{"formula": "HfZr3C4 (hafnium zirconium carbide)", "sg": "Pm-3m, No. 221", "xc": "DFT (PBEsol)", "unit cell volume [Å³]": 100.8, "number of formula units Z": 1}
{"formula": "intermetallic CoRh6Pt5", "sg": "Immm, No. 71", "xc": "DFT (r2SCAN)", "conventional cell volume (24 atoms) [Å³]": 342.0}
{"formula": "Ga4P3Sb", "sg": "Amm2, No. 38", "xc": "r2SCAN+SOC", "unit-cell volume [Å³]": 356.2, "number of formula units Z": 2}
{"formula": "K2EuCdBiSb", "sg": "I212121", "xc": "DFT (PBEsol)", "unit-cell volume [Å³]": 851.9, "number of formula units Z": 4, "volume per atom [Å³]": 35.50}
{"formula": "β-NaFeO2-type GaLiSe2", "xc": "hybrid DFT (HSE06)", "volume of the conventional unit cell (16 atoms) [Å³]": 375.8}
{"formula": "Al3BAs4", "sg": "Pmm2", "xc": "DFT (r2SCAN)", "unit cell volume [Å³]": 163.5, "number of atoms in the cell": 8}
{"formula": "K2Ni3F8 (potassium nickel fluoride)", "sg": "P2_1/c, No. 14", "xc": "r2SCAN+U", "volume of the unit cell [Å³]": 364.0, "number of atoms in the cell": 26}
{"formula": "AlGaN2", "sg": "P3m1", "xc": "MACE-MPA-0 (machine-learned potential)", "unit cell volume [Å³]": 44.81, "number of atoms in the cell": 4}
{"formula": "NdCuSi", "sg": "P63/mmc", "xc": "hybrid DFT (HSE06)", "volume of the conventional unit cell (6 atoms) [Å³]": 121.4}
{"formula": "Ca4RuIrRh2N4", "sg": "Fmmm", "xc": "hybrid DFT (HSE06)", "cell volume [Å³]": 758.9, "number of atoms in the cell": 48}
{"formula": "Se2Cl2", "sg": "P2/c", "xc": "r2SCAN+D4", "conventional cell volume (8 atoms) [Å³]": 238.0}
{"formula": "Na2HCl", "sg": "P4/mbm, No. 127", "xc": "DFT (PBE)", "unit cell volume [Å³]": 151.4, "number of atoms in the cell": 8}
{"formula": "Cd2SO", "sg": "P4/mmm, No. 123", "xc": "DFT (PBEsol)", "unit cell volume (4 atoms) [Å³]": 65.65, "volume per atom [Å³]": 16.41}
{"formula": "TaW4", "sg": "Fmmm", "xc": "EAM (force field)", "volume of the conventional unit cell (20 atoms) [Å³]": 324.1}
{"formula": "Pt2SSe2Te", "sg": "P3m1, No. 156", "xc": "r2SCAN+rVV10", "cell volume [Å³]": 134.2, "number of formula units Z": 1, "volume per atom [Å³]": 22.37}
{"formula": "W2GaC (tungsten gallium carbide)", "sg": "R3m, No. 160", "xc": "PET-OMAD-S (machine-learned potential)", "volume of the conventional unit cell (hexagonal axes) [Å³]": 154.9, "number of formula units Z": 3, "volume per atom [Å³]": 12.91}
{"formula": "intermetallic Cu2NiIn", "sg": "C2/m, No. 12", "xc": "DFT (r2SCAN)", "unit cell volume [Å³]": 2149, "number of atoms in the cell": 152}
{"formula": "YbP (ytterbium phosphide)", "sg": "Fm-3m, No. 225", "xc": "AM05", "cell volume V (Z = 4) [Å³]": 168.0}
{"formula": "Ga2In4Sb5As", "sg": "P3m1, No. 156", "xc": "PBEsol+D3", "unit-cell volume (12 atoms) [Å³]": 375.6}
{"formula": "AgSeO3", "sg": "P2_1/m, No. 11", "xc": "SevenNet-0 (machine-learned potential)", "unit cell volume [Å³]": 267.3, "number of atoms in the cell": 20, "volume per atom [Å³]": 13.37}
{"formula": "Cd2MgF6", "sg": "P-3m1", "xc": "WC", "cell volume V [Å³]": 108.3, "number of formula units Z": 1}
{"formula": "ReOs2Ir", "sg": "Cmcm", "xc": "DFT (r2SCAN)", "cell volume V (Z = 4) [Å³]": 226.4, "volume per atom [Å³]": 14.15}
{"formula": "Sr4Li4Cu3AgO8", "sg": "Pm", "xc": "DFT (PBEsol)", "volume of the unit cell (Z = 1) [Å³]": 278.9, "volume per atom [Å³]": 13.94}
{"formula": "PbHg3Te4 (lead mercury telluride)", "sg": "P-43m, No. 215", "xc": "DFT (PBEsol)", "unit cell volume (8 atoms) [Å³]": 299.5}